First-principles data

[DFT-r2SCAN] WCr in Imma: net magnetic moment μ = 0.00 μB/atom
[DFT-r2SCAN] tetragonal Y2MgIr2 in P4/mbm: net magnetic moment μ = 0.00 μB/atom
[r2SCAN+U] monoclinic K4Co3F12 in C2/m: net magnetic moment μ = 0.26 μB/atom
[DFT-r2SCAN] orthorhombic La3Pt4Zn4 in Immm: net magnetic moment μ = 0.00 μB/atom
[r2SCAN+rVV10] orthorhombic BaGa2Te4 in Fddd: net magnetic moment μ = 0.00 μB/atom
[DFT-r2SCAN] tetragonal ordered Ni3Sn0.25Ge0.75 in P4/mmm: net magnetic moment μ = 0.04 μB/atom
[DFT-r2SCAN] Ba3Hf2O7 in I4/mmm: net magnetic moment μ = 0.00 μB/atom
[DFT-r2SCAN] FePt2Ag in R-3m: net magnetic moment μ = 0.94 μB/atom
[DFT-PBEsol] hexagonal ScVGe in P-62m: net magnetic moment μ = 0.00 μB/atom
[r2SCAN+U] monoclinic Sr2CrO4 in P2_1/c: net magnetic moment μ = 0.00 μB/atom
[DFT-PBEsol] CsCl-type LaIn: net magnetic moment μ = 0.00 μB/atom
[HSE06+D3(BJ)] monoclinic VSnPtS6 in Cm: net magnetic moment μ = 0.12 μB/atom
[DFT-PBEsol] cubic ScTiRuFe in F-43m: net magnetic moment μ = 0.04 μB/atom
[DFT-r2SCAN] monoclinic PdAsO4 in Cm: net magnetic moment μ = 0.00 μB/atom
[DFT-r2SCAN] rhombohedral NiPd3O8 in R-3m: net magnetic moment μ = 0.00 μB/atom
[PBEsol+SOC] Fe7Al in Fm-3m, on the lattice of Ni7Al (remark: doubtful): net magnetic moment μ = 0.88 μB/atom
[rev-vdW-DF2] B2 HfRh: net magnetic moment μ = 0.00 μB/atom
[DFT-r2SCAN] monoclinic Cr7Ge in C2/m (remark: the magnetic order is undecided): net magnetic moment μ = 0.00 μB/atom
[DFT-r2SCAN] K2NaCl3 in P-3m1: net magnetic moment μ = 0.00 μB/atom
[DFT-r2SCAN] orthorhombic TaWCo4B2 in Amm2: net magnetic moment μ = 0.00 μB/atom
[DFT-r2SCAN] monoclinic V2MnPd8 in C2/m, (001)-oriented surface, film 11.7 angstroms in thickness: net magnetic moment μ = 0.79 μB/atom
[r2SCAN+U] LiMn2Fe2(PO4)4 in Pm: net magnetic moment μ = 0.00 μB/atom
[DFT-HSE06] Al5Sb3Te3 in Cm: net magnetic moment μ = 0.00 μB/atom
[r2SCAN+rVV10] orthorhombic CsCuThTe3 in Cmcm: net magnetic moment μ = 0.00 μB/atom
[r2SCANh] TiGeO4 in P2/c: net magnetic moment μ = 0.00 μB/atom
[r2SCAN+rVV10] triclinic RbPa2Br8 in P-1: net magnetic moment μ = 0.27 μB/atom
[r2SCAN+rVV10] trigonal LaHgTc2O8 in P-3m1: net magnetic moment μ = 0.08 μB/atom
[DFT-HSE06] orthorhombic MnIr2 in Cmmm, +2.4% strain applied along the [010] axis: net magnetic moment μ = 1.12 μB/atom
[DFT (LDA)] rhombohedral MnS2 in R-3m, 2D slab, 1 layer thick: net magnetic moment μ = 0.81 μB/atom
[DFT-r2SCAN] orthorhombic Hf3TlN in Cmcm: net magnetic moment μ = 0.00 μB/atom
[DFT-r2SCAN] hexagonal ScHfFe6 in P-6m2: net magnetic moment μ = 1.52 μB/atom
[r2SCAN+U] cubic CaCu3Sn4O12 in Im-3: net magnetic moment μ = 0.15 μB/atom